First-principles data

Y$_3$Ru$_2$Ga$_4$ in #12
functional: r2SCAN meta-GGA
compression modulus: 94 GPa

Pd8SiAs2 in C2/m
functional: r2SCAN meta-GGA
compression modulus: 164 GPa

CsAlSe$_2$ in #15, in the CsGaSe$_2$ lattice
functional: DFT (PBEsol)
compression modulus: 14 GPa

ZrNb$_3$C$_4$ in #166
functional: r2SCAN meta-GGA
compression modulus: 290 GPa

Mg$_3$Au$_2$Zn in #65
functional: r2SCAN meta-GGA
compression modulus: 79 GPa

MgNbZn$_2$ in #123
functional: r2SCAN meta-GGA
compression modulus: 98 GPa

Ag$_6$InBr$_{12}$ in #148
functional: r2SCAN+rVV10
compression modulus: 29 GPa

YAgSn in #186
functional: r2SCAN meta-GGA
compression modulus: 78 GPa

BaCaBiPO$_6$ in #146
functional: DFT (PBEsol)
compression modulus: 136 GPa

GaAl2Se3 in C2/m
functional: SevenNet-0+D3(BJ) (machine-learned potential)
compression modulus: 22 GPa

Sr$_2$MgAl$_7$ in #115
functional: DFT (PBEsol)
compression modulus: 54 GPa

trizinc diborate in #15
functional: r2SCAN meta-GGA
compression modulus: 98 GPa

Sn4O7 in P2/m
functional: r2SCAN meta-GGA
compression modulus: 112 GPa

MgNiAu$_2$ in #119
functional: r2SCAN meta-GGA
compression modulus: 137 GPa

AlSi$_4$C$_4$N in #156
functional: r2SCAN meta-GGA
compression modulus: 223 GPa

EuZn$_2$ in #74
functional: r2SCAN meta-GGA
compression modulus: 47 GPa